Within r2SCAN, Ga2AuCu5 [I4/mmm, tetragonal] (remark: doubtful: the cell and its end members may not have kept one structure) is found to have a ΔH_mix relative to Cu3Ga (Pm-3m) and Au3Ga (Pm-3m) of 12.57 meV atom⁻¹.